Cu$_3$Pd$_3$Sb$_2$ (Pmm2) | LDA | cell volume 118.0 Å³ | number of atoms in the cell 8
ordered Cd$_{0.25}$Hg$_{0.5}$Zn$_{0.25}$Te (P$\bar{4}$m2) | PBEsol | unit cell volume (8 atoms) 261.5 Å³
AgGaSeSO8 (Cm) | MACE-MPA-0+D3(BJ) (machine-learned potential) | unit-cell volume 319.8 Å³ | number of atoms in the cell 24
cubic barium zirconium oxide (Pm$\bar{3}$m) | r2SCAN | cell volume (Z = 1) 74.75 Å³
Al$_4$ZrC$_4$ (R3m) | r2SCAN | cell volume (hexagonal axes, 27 atoms) 318.6 Å³
In$_2$PdNi (P4/mmm) | PBEsol | volume of the unit cell 64.55 Å³ | number of atoms in the cell 4
4H-silver monoiodide | rVV10 | unit-cell volume (Z = 4) 261.3 Å³
Cu$_2$Mo (P4/mmm) | r2SCAN | volume of the unit cell (Z = 1) 51.15 Å³ | volume per atom 17.05 Å³
Al$_2$BeSiN$_4$ (I$\bar{4}$2m) | r2SCAN | unit-cell volume (16 atoms) 150.5 Å³
In3AlAs2Sb2 (Pmm2) | r2SCAN | unit cell volume 241.5 Å³ | number of atoms in the cell 8
ZrV4N5 (I4/mmm) | GFN1-xTB (tight binding) | volume of the unit cell (20 atoms) 174.9 Å³
Cr$_2$O$_3$ (chromium sesquioxide) (R$\bar{3}$c) | r2SCAN | unit cell volume (hexagonal axes) 289.2 Å³ | number of formula units Z 6 | volume per atom 9.640 Å³